Simulation summary

Within DFT (r2SCAN), GeNb2O6 (Cc, #9) is found to have a Fröhlich polaron coupling constant for holes of 3.14, an E_bind of the hole polaron of 258 meV and a mean polar LO phonon energy of 79 meV.
K3TcO2(CN)4 (P-1, #2) was studied in DFT (r2SCAN), where its Fröhlich polaron coupling constant for holes equals 20.3 and its mean polar LO phonon energy equals 28 meV.